Simulation summary

We ran DFT-r2SCAN on Ta2Mo4BC3 [Amm2] and found that its volume of the unit cell (20 atoms) is 230.6 Å³ and its volume per atom is 11.53 Å³.
When cadmium orthovanadate [P4<sub>3</sub>32, cubic] is calculated with r2SCAN+U, the volume of the unit cell (Z = 4) is 689.5 Å³.
We ran DFT-r2SCAN on Pb<sub>3</sub>CdS<sub>4</sub> [Pm-3m, cubic] and found that its volume of the unit cell is 201.3 Å³, its number of formula units Z is 1 and its volume per atom is 25.16 Å³.
We ran DFT-HSE06 on In<sub>2</sub>TiBr<sub>2</sub>I<sub>4</sub> [C2/m, monoclinic] and found that its volume of the unit cell is 674.2 Å³, its number of formula units Z is 2 and its volume per atom is 37.46 Å³.
We ran r2SCAN+rVV10 on C<sub>8</sub>H<sub>8</sub>Br<sub>2</sub>O [P2<sub>1</sub>, monoclinic] and found that its volume of the unit cell is 423.7 Å³ and its number of formula units Z is 2.
When Yb<sub>3</sub>InC [Pm-3m, cubic] is calculated with DFT-r2SCAN (remark: doubtful: two programs disagree under PBEsol), the volume of the unit cell (Z = 1) is 123.3 Å³ and the volume per atom is 24.66 Å³.
When Al<sub>3</sub>B<sub>3</sub>N<sub>4</sub>As<sub>2</sub> [Cm, monoclinic] is calculated with PET-OMAD-S (machine-learned potential), the volume of the unit cell (Z = 2) is 335.4 Å³ and the volume per atom is 13.98 Å³.
We ran r2SCAN+D4 on Sc<sub>2</sub>HfH<sub>6</sub> [P-3m1, trigonal] and found that its volume of the unit cell is 78.57 Å³, its number of formula units Z is 1 and its volume per atom is 8.730 Å³.
We ran DFT-r2SCAN on ScHfIr<sub>2</sub> [Fm-3m, cubic] and found that its volume of the unit cell is 273.0 Å³ and its number of formula units Z is 4.
We ran DFT-r2SCAN on InAsO4·H2O [P-1] and found that its volume of the unit cell (Z = 2) is 198.0 Å³.
When SrI<sub>2</sub>F [P4/nmm, tetragonal] is calculated with rev-vdW-DF2, the volume of the unit cell is 253.3 Å³ and the number of formula units Z is 2.
We ran DFT-PBEsol on HfTa<sub>3</sub>Se<sub>5</sub>O<sub>3</sub> [Pmm2, orthorhombic] and found that its volume of the unit cell is 231.1 Å³, its number of formula units Z is 1 and its volume per atom is 19.26 Å³.
When Sr<sub>8</sub>PtSi<sub>2</sub>O<sub>14</sub> [C2, monoclinic] is calculated with DFT-r2SCAN, the volume of the unit cell (50 atoms) is 729.5 Å³ and the volume per atom is 14.59 Å³.
We ran DFT-r2SCAN on Ba3CoC4 [C2/m] and found that its volume of the unit cell (Z = 2) is 334.4 Å³.
We ran PET-OMat-S (machine-learned potential) on Ge<sub>3</sub>Si<sub>3</sub>N<sub>8</sub> [Pm, monoclinic] and found that its volume of the unit cell is 162.8 Å³ and its number of formula units Z is 1.
When Cd2Be3Te5 [I-4m2] is calculated with DFT-r2SCAN, the volume of the unit cell is 546.5 Å³ and the number of formula units Z is 2.